Simulation summary

formula; space group; theory; result
ZnGa6Sn2; C2/m; r²SCAN; "nearest-neighbour Zn–Ga distance 2.57 Å; nearest-neighbour Ga–Sn distance 2.84 Å"
Ir6RhMo; P-6m2, no. 187; r²SCAN; "nearest-neighbour Rh–Ir distance 2.69 Å; first-neighbor distance r(Ir–Ir) 2.70 Å; nearest-neighbour Mo–Ir distance 2.71 Å"
Mg4LaCa5; P4/mmm, no. 123; r²SCAN; "nearest-neighbour Ca–Mg distance 3.42 Å; nearest-neighbour Ca–La distance 3.87 Å"
Sn2GaLa8; C2/m, no. 12; r²SCAN; "nearest-neighbour La–Ga distance 3.10 Å; nearest-neighbour La–Sn distance 3.34 Å"
RuNi3Y2Ge4; P-4m2, no. 115; r²SCAN; "nearest-neighbour Ni–Ge distance 2.34 Å; nearest-neighbour Ru–Ge distance 2.43 Å; nearest-neighbour Y–Ni distance 3.08 Å"
YCmV2O8; I-4m2; r²SCAN; "nearest-neighbour V–O distance 1.71 Å; nearest-neighbour Y–O distance 2.33 Å; closest curium–oxygen separation 2.36 Å"
PdLaCa2Sr; P4/mmm, no. 123; r²SCAN; "nearest-neighbour La–Pd distance 2.81 Å; nearest-neighbour Ca–Pd distance 2.94 Å; nearest-neighbour Sr–Ca distance 4.06 Å"
InAgLaSr; F-43m, no. 216; r²SCAN; "nearest-neighbour La–Ag distance 3.41 Å; nearest-neighbour Sr–Ag distance 3.41 Å; nearest-neighbour Sr–In distance 3.41 Å"
In2ScF6; P-1, no. 2; r²SCAN; "nearest-neighbour Sc–F distance 1.98 Å; nearest-neighbour In–F distance 2.10 Å"
RuCeH5; Immm, no. 71; r²SCAN; "nearest-neighbour Ru–H distance 1.69 Å; nearest-neighbour Ce–H distance 2.50 Å"
Cu3Ni; I4/mmm, no. 139; r²SCAN; "first-neighbor distance r(Cu–Cu) 2.50 Å; nearest-neighbour Ni–Cu distance 2.50 Å"
SnMn2Tl2Se6; C2/m, no. 12; r²SCAN+rVV10; "nearest-neighbour Mn–Se distance 2.58 Å; nearest-neighbour Sn–Se distance 2.70 Å; nearest-neighbour Tl–Se distance 3.18 Å"